We ran r²SCAN on Nb₄Cr₅MnFe₂ (#38) and found that its number of 3d electrons per iron atom in filled states is 6.7 and its DOS-weighted average of E − E_F over occupied Fe 3d states is -2.68 eV.
We ran r²SCAN on Ti₂CSe (#194) and found that its number of 3d electrons per titanium atom in filled states is 2.9, its DOS-weighted average of E − E_F over occupied Ti 3d states is -2.97 eV, its number of 2p electrons per carbon atom in filled states is 3.4, its DOS-weighted average of E − E_F over occupied C 2p states is -3.59 eV, its number of 4p electrons per selenium atom in filled states is 4.6 and its DOS-weighted average of E − E_F over occupied Se 4p states is -4.70 eV.